Simulation summary

At the PBEsol level, La4PdCu3 in Pmm2 shows a unit cell volume (8 atoms) of 192.1 Å³.